At the DFT (r2SCAN) level, the (111) surface of CsCl-type MgPd (terminated by Pd over Mg and, on the other side, terminated by Mg over Pd) shows a surface energy γ̄ (mean of top and bottom surfaces) of 1.46 J/m² and a tensile surface stress averaged over both faces and all in-plane directions of 1.0 N/m.

At the DFT (r2SCAN) level, the (001) surface of Sc₇Ge₂Te₂ (#44) (terminated by 2 Sc over Sc and, on the other side, terminated by Te over 2 Sc) shows a surface energy γ̄ (mean of top and bottom surfaces) of 0.96 J/m² and a tensile surface stress averaged over both faces and all in-plane directions of 1.5 N/m.